Formula	Symmetry	Functional	Re(ε) at 633 nm	Dielectric loss factor ε″ at 633 nm wavelength
SmRhSn	P6̄2m	DFT (r2SCAN)	9.1	20
La₈P₃OS₄	R3̄m	r²SCAN+rVV10	1.8	1.2
Sr2CuAg	Amm2	DFT (r2SCAN)	-9.6	11
Ca6Ag5Au	Cmmm	DFT (r2SCAN)	-8.4	9.5
SrMgZrPt₂	I4̄m2	DFT (r2SCAN)	0.23	15
CaY₂Cu₂AgIn₃	Amm2	DFT (r2SCAN)	0.00	19
hafnium ditelluride (HfTe₂)	R3̄m	r²SCAN+rVV10	-3.5	11
Ca₂Pd₄AgAs₃	P4̄m2	DFT (r2SCAN)	-5.0	13
Ti₄Ga₃	P6/mmm	DFT (r2SCAN)	-2.7	21
Zr₆CN	P3̄1c	DFT (r2SCAN)	2.8	21
Ce₃Tl	Pm3̄m	DFT (r2SCAN)	-8.1	26
ScZnGaSn	Pmmm	DFT (r2SCAN)	-9.0	33
MgPdGa₂	Cmcm	DFT (r2SCAN)	-10	14
K2Mg5Pb3	I4/mmm	DFT (r2SCAN)	10	27
Pd7Sn	Fm-3m	DFT (r2SCAN)	-12	20
A15 Ta3Ge	Pm-3n	DFT (r2SCAN)	4.1	30